DFT results

We ran r2SCAN+U on hexagonal Cs₅CdNi₄F₁₅ (P6₃/mmc) and found that its vibrational entropy (50 K) is 98 J/(mol K), its vibrational entropy (100 K) is 270 J/(mol K), its vibrational entropy (200 K) is 562 J/(mol K), its vibrational entropy (298 K) is 775 J/(mol K), its vibrational entropy (600 K) is 1185 J/(mol K) and its vibrational entropy (1000 K) is 1498 J/(mol K).

When monoclinic strontium magnesium molybdate (Sr2MgMoO6) (P2₁/c) is calculated with r2SCAN, the vibrational entropy (50 K) is 16 J/(mol K), the vibrational entropy (100 K) is 58 J/(mol K), the vibrational entropy (200 K) is 144 J/(mol K), the vibrational entropy (298 K) is 215 J/(mol K), the vibrational entropy (600 K) is 367 J/(mol K) and the vibrational entropy (1000 K) is 489 J/(mol K).

We ran r2SCAN on monoclinic PdAg₂Au₈ (C2/m) and found that its energy above hull is 3 meV/atom, its cohesive energy is 3.45 eV/atom, its states at Fermi level is 0.28 per eV per atom, its unenhanced Sommerfeld coefficient is 7.3 mJ/(mol K²), its density is 16.66 g/cm³ and its formation energy with spin-orbit coupling is -0.072 eV/atom.

We ran r2SCAN on orthorhombic Sr₅NbN₅ (Pbcm) and found that its vibrational entropy (50 K) is 26 J/(mol K), its vibrational entropy (100 K) is 91 J/(mol K), its vibrational entropy (200 K) is 208 J/(mol K), its vibrational entropy (298 K) is 296 J/(mol K), its vibrational entropy (600 K) is 471 J/(mol K) and its vibrational entropy (1000 K) is 606 J/(mol K).

When monoclinic MnSnSe₄ (C2/m) is calculated with r2SCAN+rVV10, the energy above hull is 41 meV/atom, the cohesive energy is 3.48 eV/atom, the states at Fermi level is 0.12 per eV per atom, the unenhanced Sommerfeld coefficient is 1.68 mJ/(mol K²), the density is 5.69 g/cm³ and the formation energy with spin-orbit coupling is -0.521 eV/atom.

We ran r2SCAN+U on trigonal Al₄Cr₂O₉ (P3̄c1) and found that its vibrational entropy (50 K) is 2 J/(mol K), its vibrational entropy (100 K) is 16 J/(mol K), its vibrational entropy (200 K) is 86 J/(mol K), its vibrational entropy (298 K) is 168 J/(mol K), its vibrational entropy (600 K) is 375 J/(mol K) and its vibrational entropy (1000 K) is 552 J/(mol K).

When orthorhombic aluminum selenide (Al2Se3) (Imm2) is calculated with PET-OMAD-S (machine-learned potential), the lowest optical phonon at the zone centre (negative if imaginary) is 72.88 cm⁻¹, the mean linear thermal expansion coefficient at 300 K is 9.291 10⁻⁶/K, the mean Grüneisen parameter at 300 K is 0.518, the heat capacity at constant pressure at 300 K is 113.10 J/(mol K) and the entropy at 298.15 K is 162.20 J/(mol K). When Al2Se3 (monoclinic, Cc) is measured, the standard entropy is 154.8 J/(mol K) (298.15 K). When Al2Se3 (phase not stated) is measured, the heat capacity is 28.195 cal/(mol K) (298 K).

We ran PBEsol+DMFT at 600 K with a fixed double counting on V3CoNi2Si3 (Pnma) and found that its magnetic ions' share of the states at the poorer edge of the gap by DMFT, taken as 0 if there is no gap or a wide band sets it is 0.00 % and its electronic heat capacity coefficient by DMFT is 27 mJ/(mol K²).

We ran r2SCAN on monoclinic Co₂Ni₃Rh₂ (C2/m) and found that its energy above hull is 45 meV/atom, its cohesive energy is 4.87 eV/atom, its states at Fermi level is 1.00 per eV per atom, its unenhanced Sommerfeld coefficient is 16.45 mJ/(mol K²) and its density is 10.08 g/cm³.

We ran r2SCAN on tetragonal Cu₅ZnAl₂ (I4₁/amd) and found that its energy above hull is 23 meV/atom, its cohesive energy is 3.70 eV/atom, its states at Fermi level is 0.21 per eV per atom, its unenhanced Sommerfeld coefficient is 4.00 mJ/(mol K²) and its density is 7.34 g/cm³.

We ran r2SCAN on tetragonal Ho₂Cu₂In (P4/mbm) and found that its isochoric heat capacity (50 K) is 61.0 J/(mol K), its isochoric heat capacity (100 K) is 101.0 J/(mol K), its isochoric heat capacity (200 K) is 118.0 J/(mol K), its isochoric heat capacity (298 K) is 121.5 J/(mol K), its isochoric heat capacity (600 K) is 124.0 J/(mol K) and its isochoric heat capacity (1000 K) is 124.5 J/(mol K).

When CaMg2Sb2 (P-3m1) (at 2 GPa) is calculated with PET-OMAD-S (machine-learned potential), the lowest optical phonon at the zone centre (negative if imaginary) is 81.80 cm⁻¹, the mean linear thermal expansion coefficient at 300 K is 13.50 10⁻⁶/K, the thermal expansion coefficient across the c axis at 300 K is 11.11 10⁻⁶/K, the thermal expansion coefficient along the c axis at 300 K is 18.27 10⁻⁶/K, the mean Grüneisen parameter at 300 K is 1.321 and the heat capacity at constant pressure at 300 K is 119.40 J/(mol K).

When tetragonal La₂PdPt₃Ga₄ (P4̄m2) is calculated with r2SCAN, the energy above hull is 0.0 meV/atom, the cohesive energy is 5.08 eV/atom, the states at Fermi level is 0.62 per eV per atom, the unenhanced Sommerfeld coefficient is 14.6 mJ/(mol K²), the density is 10.61 g/cm³ and the formation energy with spin-orbit coupling is -1.037 eV/atom.

We ran r2SCAN on monoclinic Ti₃Pd₄Sb₄ (Pm) and found that its energy above hull is 98 meV/atom, its cohesive energy is 4.25 eV/atom, its states at Fermi level is 0.27 per eV per atom, its unenhanced Sommerfeld coefficient is 7.0 mJ/(mol K²), its density is 8.20 g/cm³ and its formation energy with spin-orbit coupling is -0.554 eV/atom.

We ran PBEsol+DMFT on trigonal NbWSi₂C₄ (P3m1) and found that its electronic heat capacity coefficient γ is 6.344 mJ/(mol K²).

When tetragonal CrZrTaO₆ (P4₂nm) is calculated with r2SCAN+U, the isochoric heat capacity (50 K) is 19.8 J/(mol K), the isochoric heat capacity (100 K) is 60.3 J/(mol K), the isochoric heat capacity (200 K) is 129.6 J/(mol K), the isochoric heat capacity (298 K) is 167.4 J/(mol K), the isochoric heat capacity (600 K) is 207.0 J/(mol K) and the isochoric heat capacity (1000 K) is 217.8 J/(mol K).

When orthorhombic Co₇Ag (Fmm2) is calculated with PBEsol+DMFT, the electronic heat capacity coefficient γ is 158.88 mJ/(mol K²).

We ran r2SCAN on melt-quenched amorphous NiSi (atomic ratio Ni:Si = 64:36) (remark: a learned potential made the glass; some cells are partly ordered) and found that its vibrational entropy at 300 K is 3.21 k_B per atom and its zero-point energy is 43.8 meV/atom.

When monoclinic Fe₆Ga₂Al (C2/m) is calculated with r2SCAN, the energy above hull is 35 meV/atom, the cohesive energy is 4.26 eV/atom, the states at Fermi level is 0.32 per eV per atom, the unenhanced Sommerfeld coefficient is 6.84 mJ/(mol K²) and the density is 7.39 g/cm³.

We ran r2SCAN on tetragonal YFe₂Ge₂ (I4/mmm) and found that its energy above hull is 0.0 meV/atom, its cohesive energy is 4.72 eV/atom, its states at Fermi level is 0.32 per eV per atom, its unenhanced Sommerfeld coefficient is 3.80 mJ/(mol K²) and its density is 6.88 g/cm³. Measurements on YFe2Ge2 (I4/mmm) find a Sommerfeld coefficient of 100 mJ/(mol K²) (ThCr2Si2 type, heat capacity).

We ran PBEsol+DMFT on Rh3Zn (Pm-3m) and found that its electronic heat capacity coefficient γ is 12.260 mJ/(mol K²).

We ran r2SCAN on hexagonal Mg₁₄CuBi (P6̄m2) and found that its energy above hull is 79 meV/atom, its cohesive energy is 1.87 eV/atom, its states at Fermi level is 0.39 per eV per atom, its unenhanced Sommerfeld coefficient is 14.9 mJ/(mol K²), its density is 2.90 g/cm³ and its formation energy with spin-orbit coupling is 0.016 eV/atom.

We ran r2SCAN+rVV10 on monoclinic C₆H₁₀S (C2/c) and found that its isochoric heat capacity (50 K) is 46 J/(mol K), its isochoric heat capacity (100 K) is 76 J/(mol K), its isochoric heat capacity (200 K) is 116 J/(mol K), its isochoric heat capacity (298 K) is 151 J/(mol K), its isochoric heat capacity (600 K) is 248 J/(mol K) and its isochoric heat capacity (1000 K) is 316 J/(mol K).

When monoclinic La₃Ir₂Si₄ (C2/m) is calculated with r2SCAN, the energy above hull is 72 meV/atom, the cohesive energy is 5.92 eV/atom, the states at Fermi level is 0.36 per eV per atom, the unenhanced Sommerfeld coefficient is 7.56 mJ/(mol K²), the density is 7.94 g/cm³ and the formation energy with spin-orbit coupling is -0.950 eV/atom.